Calculated properties

| Formula | Space group | Case | measured | Method | Computed electronic band gap [eV] |
|---|---|---|---|---|---|
| La2Si3O9 | C2/m | - | - | HSE06 | 6.39 |
| Li7O2F3 | I4/mmm | - | - | HSE06 | 6.42 |
| Ag2InGaTe2Se2 | C2 | - | - | an optimally tuned hybrid with spin-orbit coupling | 1.23 |
| In1 Ni2 Pd1 Sb1 | No. 156 | (11-20) face, d_slab = 8.4 Å | - | HSE06 | 0.00 |
| IF3 | Pnma | - | - | HSE06 | 3.59 |
| monoclinic LiYO2 | No. 14 | - | - | HSE06 | 5.80 |
| Ca2Hf3O8 | C2/m | +2.25% shear strain between [100] and [010] | - | TPSSh | 5.24 |
| orthorhombic perovskite LaYO3 | - | - | - | r2SCAN | 4.97 |
| Al2 B28 Be1 | No. 1 | - | - | HSE06 | 1.31 |
| Al1 B1 In2 N4 | No. 38 | - | - | r2SCAN+D4 | 0.94 |
| NaCl-type ZnSe | - | - | ZnSe (F-43m): band gap 2.7 eV (p-type) | PBEsol | 0.00 |
| Ba1 S7 Tl4 | No. 31 | - | - | HSE06 | 1.68 |
| Ag2LiAsSe4 | I-4 | - | - | PBEsol | 0.24 |
| Ti4Fe | I4/m | - | - | LDA | 0.00 |
| CsRb2Bi | Fm-3m | - | - | HSE12s | 0.74 |
| Al1 As1 In1 P1 | No. 25 | pressurized to 6 GPa | - | HSE06@PBE | 1.66 |